First-principles data

Within r2SCAN and r2SCAN+rVV10, ZrSrBaS4 (I4mm) is found to have a refractive indices for light polarised (across c) of 2.582 and a refractive indices for light polarised (along c) of 2.455.

Within r2SCAN+rVV10, P63/mmc AuSn(10-11) on P4132 Mo3Al2C(100) is found to have a work of separation of 2.67 J/m², a shortest distance across of 2.27 Å and a contact potential of 0.0854 eV.

Zn6MgLa2 (P-3m1) was studied in r²SCAN, where its colour CIELAB (L*) equals 84, its colour CIELAB (a*) equals 0.00, its colour CIELAB (b*) equals 0.00 and its colour CIELAB (C*) equals 0.00.

GaSbO4 (Cmmm) (temp. 300 K) was studied in r²SCAN, where its lattice thermal conductivity equals 33 W/(m K), its isotopically pure lattice thermal conductivity equals 34 W/(m K), its lattice thermal conductivity in 100 nm grains equals 18 W/(m K), its lattice thermal diffusivity equals 12 mm²/s, its isochoric heat capacity equals 2.77 MJ/(m³ K) and its heat capacity weighted anharmonic linewidth percent of frequency equals 0.93.

ScLiP2O7 (P21) was studied in r²SCAN, where its elastic constant (C11) equals 120 GPa, its elastic constant (C12) equals 35.3 GPa, its elastic constant (C13) equals 44.3 GPa, its elastic constant (C22) equals 115 GPa, its elastic constant (C23) equals 47.6 GPa and its elastic constant (C33) equals 113 GPa.

Within HSE06, AlRu2Si (Fm-3m) (under uniaxial strain of +0.5% in the [110] direction) is found to have a lowest optical phonon at the zone centre (negative if imaginary) of 215.4 cm⁻¹.

In5AlP4As2 (P3m1) was studied in GFN1-xTB (tight binding), where its volume equals 25.9 Å³/atom.

Within r2SCAN+rVV10, ScPSe3S (P-1) is found to have a shear modulus of 14.1 GPa, a Young's modulus of 34.6 GPa, a Poisson ratio of 0.23, a density of 3.86 g/cm³, a hydrostatic bulk modulus of 18.2 GPa and a universal anisotropy index of 3.1.